Within DFT-r2SCAN, Pt3HgGa2 in P6/mmm is found to have a total magnetic moment per formula unit of 0.00 μB.
Ca2P in R-3m was studied in DFT-r2SCAN (remark: the magnetic order is undecided), where its total magnetic moment per formula unit equals 0.73 μB.
SmScSi in I4/mmm was studied in r²SCAN+SOC, where its total magnetic moment per formula unit equals 6.11 μB.
Within DFT-PBEsol, La2Pd6P3 in P-62m is found to have a total magnetic moment per formula unit of 0.00 μB.